Compound; Symmetry; Theory; Optical dielectric constant ε∞ calculated with HSE06
triclinic KGeNbO5; P-1; HSE06, on the structure from r2SCAN+rVV10; 3.80